alpha-GeSe [Pnma], Al on Ge's site
functional: HSE06
relaxation energy E_rel (hole capture, initial charge -1): 0.35 eV
average phonon energy ⟨ħω⟩ for hole trapping at a defect of charge -1: 16 meV
emission bandwidth at 300 K for hole capture by a center of charge -1: 0.32 eV